First-principles data

Q: What does PET-MAD-S 1.6+D3(BJ) (machine-learned potential) give for CsK2P (space group Fm-3m)?
A: The unit cell volume (Z = 4) is 518.2 Å³.

Q: What does MACE-MPA-0 (machine-learned potential) give for NiAg3 (space group Pmmm) (remark: doubtful: it relaxed to a cell whose proportions differ from the given one's by over 8%)?
A: The unit cell volume (Z = 1) is 65.06 Å³.

Q: What does r²SCAN+rVV10 give for Sr2MgBiP (space group Cmc2_1, No. 36)?
A: The unit cell volume is 603.8 Å³ and the number of formula units Z is 4.

Task: estimate the PET-OMat-S (machine-learned potential) result for CdZn2S2Te (space group P3m1, No. 156).
Answer: unit cell volume (Z = 1) 151.6 Å³

Task: estimate the HSE result for Ti4CoCu8Al3 (space group P4/mmm) (remark: doubtful: the cell isn't fully relaxed).
Answer: unit cell volume (Z = 1) 219.9 Å³

Q: What does r²SCAN give for Cu24OTe16 (space group Pmm2, No. 25)?
A: The unit cell volume is 784.3 Å³ and the number of atoms in the cell is 41.

Task: estimate the GGA-PBEsol result for HfSc2N3 (space group Immm, No. 71).
Answer: unit cell volume 134.3 Å³, number of formula units Z 2 and volume per atom 11.19 Å³

Q: What does SevenNet-0 (machine-learned potential) give for LiNi2IO6 (space group R3, No. 146)?
A: The unit cell volume (hexagonal axes, 30 atoms) is 327.9 Å³.

Q: What does r²SCAN give for Hf3ZrC2N2 (space group C2/m, No. 12)?
A: The unit cell volume (16 atoms) is 195.0 Å³.

Q: What does r²SCAN give for delta-MoN (space group P63mc)?
A: The unit cell volume is 160.6 Å³ and the number of formula units Z is 8.

Q: What does r²SCAN give for SnAuAgIn (space group P42/mmc)?
A: The unit cell volume (8 atoms) is 168.6 Å³.

Q: What does GGA-PBEsol give for GdS2 (space group P21/c)?
A: The unit cell volume (Z = 4) is 236.9 Å³ and the volume per atom is 19.74 Å³.